First-principles data

Calculations on the point defect S(Br) in Cs2TaBrI5 [#107] (1 of 4 replaced) with DFT-r2SCAN yield a DOS near E_F (about ±0.4 eV) of 0.651 states/eV per atom. With DFT-HSE06, we obtain for Co2NiZnN [#123] a DOS near E_F (about ±0.4 eV) of 0.149 states/eV per atom, a near-E_F spin polarization of -20.70 % and a maximum site-projected spin moment of 1.645 μ_B. Calculations on ordered Cu2PbSe0.5S0.5Te2 [#8] with MS-B86bl yield a DOS near E_F (about ±0.4 eV) of 0.541 states/eV per atom. Calculations on the point defect As(S) (next to 3 Mo) in TiMo3S2Se6 [#8] (1 of 4 replaced) with HSE12s yield a DOS near E_F (about ±0.4 eV) of 0.277 states/eV per atom. With DFT-HSE06, we obtain for the point defect Vac(Te)^{0} (site 2 of 2) in La8P3NTe4 [#166] (periodic cell with 32 atoms) a DOS near E_F (about ±0.4 eV) of 0.384 states/eV per atom. With MS-B86bl, we obtain for the point defect Ta(Ti) (12-fold site) in Ti5Co2 [#2] (1 of 20 replaced) a DOS near E_F (about ±0.4 eV) of 0.952 states/eV per atom. With AM05, we obtain for the point defect Mn(Mg)^{0} (next to 12 Mg) in Mg14YMn [#187] (periodic cell with 32 atoms) a DOS near E_F (about ±0.4 eV) of 0.616 states/eV per atom, a near-E_F spin polarization of -20.80 %, a total magnetization of the cell of 12.14 μ_B and a maximum site-projected spin moment of 3.823 μ_B. Calculations on the point defect Fe(Pt) in Ca2Pt3Sn [#166] (1 of 12 replaced) with DFT-PBEsol yield a DOS near E_F (about ±0.4 eV) of 0.521 states/eV per atom, a near-E_F spin polarization of -14.32 %, a total magnetization of the cell of 2.362 μ_B and a maximum site-projected spin moment of 2.521 μ_B.